DFT results

At the GGA-PBEsol level, SnO2 in Fd-3m, cubic shows a cell volume V (Z = 8) of 691.8 Å³.
According to vdW-DF-C09, Ga2In2NAs3 in Cm, monoclinic has a cell volume V (Z = 2) of 358.5 Å³.
At the HSE06 hybrid DFT level, GaIn2AlPSb3 in Pm, monoclinic shows a cell volume V (8 atoms) of 237.5 Å³.
According to MACE-MPA-0 (machine-learned potential), K2B2ZrO6 in R-3m, rhombohedral has a cell volume V (hexagonal axes, 33 atoms) of 452.4 Å³ and a volume per atom of 13.71 Å³.
At the r2SCAN meta-GGA level, Ti5CuBi3 in P63/mcm shows a cell volume V (18 atoms) of 336.2 Å³.
At the HSE06 hybrid DFT level, Rh2CaGeP in I4mm, tetragonal shows a cell volume V (Z = 2) of 165.6 Å³.
According to r2SCAN meta-GGA, InAuCuPd in Pmmm, orthorhombic has a cell volume V (4 atoms) of 64.04 Å³.
At the r2SCAN meta-GGA level, IrLi3 in Fm-3m, cubic shows a cell volume V of 208.0 Å³ and a number of formula units Z of 4.
At the r2SCAN meta-GGA level, LuYO3 in R32, rhombohedral shows a cell volume V (hexagonal axes, Z = 6) of 422.1 Å³.
At the r2SCAN meta-GGA level, CsCl-type LiMg shows a cell volume V of 40.06 Å³ and a number of atoms in the cell of 2.
According to r2SCAN meta-GGA, Sn3Rh9Y3Si2 in P-62m, hexagonal has a cell volume V (Z = 1) of 287.1 Å³.
According to r2SCAN meta-GGA, BeO in Pm-3n, cubic has a cell volume V (Z = 6) of 100.5 Å³ and a volume per atom of 8.372 Å³.
At the rVV10 level, CuAsSe2 in Pnma, orthorhombic shows a cell volume V (16 atoms) of 374.0 Å³ and a volume per atom of 23.38 Å³.
According to r²SCAN+rVV10, Rb2TiSb2S6 in R-3 has a cell volume V (hexagonal axes) of 904.2 Å³, a number of formula units Z of 3 and a volume per atom of 27.40 Å³.
At the r2SCAN meta-GGA level, CuNa2F6 in P42/mnm, tetragonal shows a cell volume V of 234.5 Å³ and a number of atoms in the cell of 18.
According to r²SCAN+rVV10, Bi2AsTe in R-3m, rhombohedral has a cell volume V (hexagonal axes, 12 atoms) of 356.4 Å³.
At the GGA-PBEsol level, CsGeBrCl2 in P4/mmm, tetragonal shows a cell volume V of 149.6 Å³ and a number of formula units Z of 1.
At the r²SCAN+rVV10 level, SnPa3B in Pm-3m, cubic shows a cell volume V of 114.6 Å³, a number of atoms in the cell of 5 and a volume per atom of 22.92 Å³.
According to HSE06 hybrid DFT, W2TlNaCs2O8 in P3m1, trigonal has a cell volume V (14 atoms) of 285.9 Å³ and a volume per atom of 20.42 Å³.
At the PET-MAD-S 1.6 (machine-learned potential) level, AlRbF4 in P4/mbm, tetragonal shows a cell volume V of 164.6 Å³ and a number of atoms in the cell of 12.
At the r2SCAN meta-GGA level, Ca2CuH6 in I4/mmm shows a cell volume V of 168.8 Å³ and a number of atoms in the cell of 18.
According to r2SCAN meta-GGA, In3P2As in Pmm2, orthorhombic has a cell volume V (12 atoms) of 319.4 Å³.
At the PBE+U level, VAgF6 in P42nm, tetragonal shows a cell volume V of 278.2 Å³, a number of formula units Z of 2 and a volume per atom of 17.39 Å³.
At the PET-OMAD-S+D3(BJ) (machine-learned potential) level, Cd2STe in Cm shows a cell volume V (32 atoms) of 900.2 Å³.
According to revPBE, Co4MoV in C2/m, monoclinic has a cell volume V of 145.3 Å³ and a number of formula units Z of 2.
At the rev-vdW-DF2 level, Ta2Se in P4/nmm, tetragonal shows a cell volume V (Z = 2) of 113.5 Å³.
According to r²SCAN+U, TiFeBiSrO6 in Pc, monoclinic has a cell volume V of 245.8 Å³ and a number of formula units Z of 2.
At the r2SCAN meta-GGA level, Ni7PtCoPd3 in Pmm2, orthorhombic shows a cell volume V of 146.9 Å³, a number of formula units Z of 1 and a volume per atom of 12.24 Å³.
According to r2SCAN meta-GGA, Al2GaInSb2As2 in Cm, monoclinic has a cell volume V of 435.2 Å³ and a number of formula units Z of 2.
At the HSE06+D3 level, CuNCO in Cmcm, orthorhombic shows a cell volume V (Z = 4) of 211.2 Å³ and a volume per atom of 13.20 Å³.
According to r²SCAN+D4, Y2O5C in C2/c, monoclinic has a cell volume V (96 atoms) of 1157 Å³.
At the HSEsol level, V4ZnAlN2 in P-6m2 shows a cell volume V (Z = 1) of 88.95 Å³.